| Formula | Symmetry | System | Functional | Remark | Result |
|---|---|---|---|---|---|
| MnBSi | P21/m | (010) surface, 7.1 Å film | PBEsol+DMFT | - | electronic specific heat coefficient 12.108 mJ/(mol K²) |
| Sc$_2$Zn | P6$_3$/mmc | - | r²SCAN | - | E$_{hull}$ 33 meV per atom; E$_{coh}$ 3.44 eV/atom; density of states at the Fermi level 0.28 per eV per atom; unenhanced Sommerfeld coefficient γ 1.98 mJ/(mol K²); ρ$_{calc}$ 4.22 g/cc |
| CrTa$_4$NbB$_6$ | P2/m | - | PBEsol+DMFT | - | electronic specific heat coefficient 9.50 mJ/(mol K²) |
| Sc3Ni7Cu2 | R-3m | - | r²SCAN | - | E$_{hull}$ 9 meV per atom; E$_{coh}$ 4.74 eV/atom; density of states at the Fermi level 0.70 per eV per atom; unenhanced Sommerfeld coefficient γ 19.8 mJ/(mol K²); ρ$_{calc}$ 7.11 g/cc |
| BaCoInO$_4$ | C2/c | - | PET-OMat, harmonic, on a structure that the potential relaxed and DFT didn't | - | upper-to-lower edge frequency ratio of the lowest phonon band gap (machine-learning potential, 1 if no gap) 1; E$_{ZP}$ (ML potential) 49.9 meV per atom; S$_{vib}$ (298 K, MLIP) 183.4 J/(mol K) |
| Ni$_2$HfGa | Fm$\bar{3}$m | - | r²SCAN | - | E$_{hull}$ 56 meV per atom; E$_{coh}$ 5.18 eV/atom; density of states at the Fermi level 0.68 per eV per atom; unenhanced Sommerfeld coefficient γ 6.44 mJ/(mol K²); ρ$_{calc}$ 11.11 g/cc; ΔE$_f$ with SOC -0.556 eV/atom |
| Ru$_2$TiSi | Fm$\bar{3}$m | - | r²SCAN | - | equilibrium volume at room temperature 13.33 Å³/atom; mass density at room temperature 8.66 g/cc; static bulk modulus 266 GPa; B(0 K) 262 GPa; B(300 K) 258 GPa; C$_p$(300 K) 89.2 J/(mol K) |
| D019 Fe$_3$Ge | - | (0001)-plane biaxial strain: -3.6% | PBEsol+DMFT | - | electronic specific heat coefficient 75.28 mJ/(mol K²) |
| V$_2$GaB | P6$_3$/mmc | - | PBEsol+DMFT | - | electronic specific heat coefficient 3.796 mJ/(mol K²) |
| mitrofanovite Pt3Te4 | R-3m | - | r2SCAN+rVV10, harmonic, at constant volume | - | harmonic heat capacity C$_V$ at 298 K (r2SCAN) 168.7 J/(mol K) |
| La$_3$CuSn$_2$ | Pnma | - | r²SCAN | - | E$_{hull}$ 25 meV per atom; E$_{coh}$ 4.44 eV/atom; density of states at the Fermi level 0.43 per eV per atom; unenhanced Sommerfeld coefficient γ 6.06 mJ/(mol K²); ρ$_{calc}$ 6.54 g/cc; ΔE$_f$ with SOC -0.739 eV/atom |
| Ni3Si | P63/mmc | - | PBEsol+DMFT | - | electronic specific heat coefficient 5.668 mJ/(mol K²) |
| Cu$_3$O$_2$ | R$\bar{3}$m | - | r2SCAN, harmonic, at constant volume | - | harmonic heat capacity C$_V$ at 298 K (r2SCAN) 100.5 J/(mol K) |
| Ta–N glass (71 at.% Ta and 29 at.% N) | - | - | r²SCAN | a learned potential made the glass; some cells are partly ordered | density of states at the Fermi level 0.47 per eV per atom; γ$_{band}$ 1.3 ×10⁻⁴ k_B/K per atom |
| MgCoSn | P4/nmm | - | PBEsol+DMFT | - | electronic specific heat coefficient 8.325 mJ/(mol K²) |
| Y$_2$PtSn$_2$ | C2/m | - | r²SCAN | - | E$_{hull}$ 33 meV per atom; E$_{coh}$ 5.11 eV/atom; density of states at the Fermi level 0.55 per eV per atom; unenhanced Sommerfeld coefficient γ 6.45 mJ/(mol K²); ρ$_{calc}$ 8.35 g/cc; ΔE$_f$ with SOC -1.011 eV/atom |
| YPdPtIn | P-6m2 | - | r²SCAN | - | E$_{hull}$ 8 meV per atom; E$_{coh}$ 5.06 eV/atom; density of states at the Fermi level 0.57 per eV per atom; unenhanced Sommerfeld coefficient γ 5.40 mJ/(mol K²); ρ$_{calc}$ 10.39 g/cc; ΔE$_f$ with SOC -0.968 eV/atom |
| YSc2In2N5 | C2/m | - | PBEsol | - | frequency of the lowest Γ-point optical mode (negative values denote imaginary frequencies) 114.6 1/cm; average linear thermal expansion coefficient at room temperature 9.495 ppm/°C; overall Grueneisen parameter (T = 300 K) 1.939; C$_p$(300 K) 206.2 J/(mol K); S_298.15 208.3 J/(mol K) |
| BaAg$_2$AuIn | Imm2 | - | r²SCAN | - | E$_{hull}$ 37 meV per atom; E$_{coh}$ 3.12 eV/atom; density of states at the Fermi level 0.36 per eV per atom; unenhanced Sommerfeld coefficient γ 4.30 mJ/(mol K²); ρ$_{calc}$ 8.68 g/cc; ΔE$_f$ with SOC -0.406 eV/atom |
| SrAl$_2$Ge$_2$ | P$\bar{3}$m1 | - | r²SCAN | - | heat capacity at 50 K and constant volume 31.0 J/(mol K); heat capacity at 100 K and constant volume 72.0 J/(mol K); heat capacity at 200 K and constant volume 105.5 J/(mol K); heat capacity at 298 K and constant volume 115.0 J/(mol K); heat capacity at 600 K and constant volume 122.0 J/(mol K); heat capacity at 1000 K and constant volume 124.0 J/(mol K) |
| ZrTi2Ga | P2/m | - | r²SCAN | - | E$_{hull}$ 94 meV per atom; E$_{coh}$ 4.78 eV/atom; density of states at the Fermi level 0.84 per eV per atom; unenhanced Sommerfeld coefficient γ 7.96 mJ/(mol K²); ρ$_{calc}$ 5.92 g/cc |
| Zr$_5$BiAs$_2$ | I4/mcm | - | r²SCAN | - | E$_{hull}$ 0.0 meV per atom; E$_{coh}$ 5.50 eV/atom; density of states at the Fermi level 0.49 per eV per atom; unenhanced Sommerfeld coefficient γ 9.28 mJ/(mol K²); ρ$_{calc}$ 8.12 g/cc; ΔE$_f$ with SOC -0.926 eV/atom |
| Ti$_2$S | P$\bar{3}$m1 | in the Hf$_2$S lattice | PBEsol+DMFT | - | electronic specific heat coefficient 5.166 mJ/(mol K²) |
| MnRh$_2$O$_4$ | Fd$\bar{3}$m | - | r2SCAN+U | - | vibrational entropy at 50 K 5.6 J/(mol K); vibrational entropy at 100 K 24.5 J/(mol K); vibrational entropy at 200 K 72.8 J/(mol K); vibrational entropy at 298 K 119.0 J/(mol K); vibrational entropy at 600 K 222.6 J/(mol K); vibrational entropy at 1000 K 308.0 J/(mol K) |